Calculated properties

Task: estimate the r2SCAN result for tetragonal CdAg$_{2}$O$_{4}$ (I4$_{1}$/a, no. 88).
Answer: net moment 0.00 μB/formula unit

Task: estimate the WC result for La2MoN2O2 (P-6m2) (remark: another spin order may be lower).
Answer: net moment 0.96 μB/formula unit

Q: What does HISS give for orthorhombic Pt$_{2}$CoMo (Cmcm, no. 63) (remark: other calculations of this phase find no net moment)?
A: The net moment is 3.4 μB/formula unit.

Task: estimate the r2SCAN result for Li2Cu2Al (R-3m).
Answer: net moment 0.00 μB/formula unit

Task: estimate the r2SCAN result for Cs2KMnF6 (Fm-3m).
Answer: net moment 4.0 μB/formula unit

Q: What does r2SCAN give for Co5Ni3 (Cmmm)?
A: The net moment is 11.15 μB/formula unit.

Task: estimate the r2SCAN result for monoclinic Sn$_{2}$CoMn (P2/m, no. 10) (remark: another spin order may be lower).
Answer: net moment 3.91 μB/formula unit

Task: estimate the r2SCAN+rVV10 result for tetragonal Ga$_{4}$MnMgSe$_{8}$ (P-4, no. 81).
Answer: net moment 0.00 μB/formula unit